Calculations on monoclinic Cu3Cd2AsO6 in C2/m with MACE-MPA-0 (machine-learned potential) yield a cell volume V of 329.9 Å³ and a number of formula units Z of 2.